According to DFT (r2SCAN), Ca3Ce2TiP6 (C2/m) has a field gradient Vzz (Ti) of -0.167 ×10²¹ V/m², a field gradient's asymmetry (Ti) of 0.16, a quadrupole coupling size (Ti) of 0.997 MHz and a highest NQR line (Ti) of 0.213 MHz.
At the r2SCAN+rVV10 level, TlHgSbS3 (P21/m) shows a field gradient Vzz (Tl) of 5.91 ×10²¹ V/m², a field gradient Vzz (Sb) of -23.7 ×10²¹ V/m², a field gradient's asymmetry (Sb) of 0.01, a quadrupole coupling size (Sb) of 311 MHz and a highest NQR line (Sb) of 93.3 MHz.
At the DFT (r2SCAN) level, rhombohedral MgIr5 (No. 155) shows a field gradient Vzz (Mg) of -0.41 ×10²¹ V/m², a field gradient's asymmetry (Mg) of 0.00, a quadrupole coupling size (Mg) of 1.97 MHz and a highest NQR line (Mg) of 0.591 MHz.
At the r2SCAN+rVV10 level, orthorhombic KLuMgTe3 (No. 63) shows a field gradient Vzz (K) of -0.166 ×10²¹ V/m², a field gradient's asymmetry (K) of 0.29, a quadrupole coupling size (K) of 0.242 MHz, a highest NQR line (K) of 0.123 MHz, a field gradient Vzz (Lu) of 9.82 ×10²¹ V/m² and a field gradient's asymmetry (Lu) of 0.05.
At the r2SCAN+rVV10 level, orthorhombic Y3SnTe2 (No. 71) shows a field gradient Vzz (Sn) of 3.74 ×10²¹ V/m², a field gradient's asymmetry (Sn) of 0.59, a field gradient Vzz (Te) of -2.76 ×10²¹ V/m² and a field gradient's asymmetry (Te) of 0.44.
According to DFT (r2SCAN), orthorhombic La2Pd3Al9 (No. 63) has a field gradient Vzz (La) of 0.67 ×10²¹ V/m², a field gradient's asymmetry (La) of 0.36, a quadrupole coupling size (La) of 3.35 MHz and a highest NQR line (La) of 0.708 MHz.
According to DFT (r2SCAN), tetragonal PdCu4Al5 (No. 123) has a field gradient Vzz (Pd) of 0.37 ×10²¹ V/m², a field gradient's asymmetry (Pd) of 0.00, a quadrupole coupling size (Pd) of 5.91 MHz and a highest NQR line (Pd) of 1.77 MHz.
At the DFT (r2SCAN) level, monoclinic FePd2Cu2 (No. 12) shows a field gradient Vzz (Cu) of -1.03 ×10²¹ V/m², a field gradient's asymmetry (Cu) of 0.79, a quadrupole coupling size (Cu) of 5.46 MHz and a highest NQR line (Cu) of 3.00 MHz.